Li$_{2}$YbGeS$_{4}$ [I$\bar{4}$2m] was studied in r2SCAN+rVV10, where its magnetic moment per formula unit equals 0.00 μB.

SrMo$_{2}$O$_{6}$ [P4/m] was studied in r²SCAN, where its magnetic moment per formula unit equals 0.00 μB.

Within r²SCAN, Sr2Cu2CoO2S2 [I4/mmm] (remark: doubtful: the run may have ended in a false, metastable or unconverged electronic or spin state; other calculations of this phase find no net moment) is found to have a magnetic moment per formula unit of 2.34 μB.

Within PBE0, Cs$_{2}$HgCdF$_{6}$ [Fm$\bar{3}$m] is found to have a magnetic moment per formula unit of 0.00 μB.

Within r2SCAN+U, MnF$_{3}$ [P3$_{1}$21] is found to have a magnetic moment per formula unit of 4.0 μB.

RhCoNiAl$_{3}$ [P3m1] was studied in optB88-vdW, where its magnetic moment per formula unit equals 0.00 μB.

Ta$_{2}$Co$_{12}$AlGa [I4/mmm] was studied in MVS (remark: another spin order may be lower), where its magnetic moment per formula unit equals 11.84 μB.

GdYAl [Pnma] was studied in r²SCAN (remark: the magnetic order is undecided), where its magnetic moment per formula unit equals 7.96 μB.

Within r²SCAN, LiSrPd2As2 [P-3m1] is found to have a magnetic moment per formula unit of 0.00 μB.

Within r2SCAN+U, Ni$_{6}$TiO$_{8}$ [Fm$\bar{3}$m] is found to have a magnetic moment per formula unit of 0.00 μB.

Within r2SCAN+rVV10, KGdZnSe3 [Cmcm] is found to have a magnetic moment per formula unit of 0.00 μB.

Within r2SCAN+rVV10, K2Na3Mg2P2 [I4/mmm] is found to have a magnetic moment per formula unit of 0.00 μB.